DFT results

| Crystal | Space group | Functional | Result |
|---|---|---|---|
| CuPt-ordered Ga2PAs | R3m | LDA | cell volume V (hexagonal axes) 251.2 Å³; number of formula units Z 3 |
| ZrIrP | F-43m | GGA-PBEsol | cell volume V (12 atoms) 213.4 Å³ |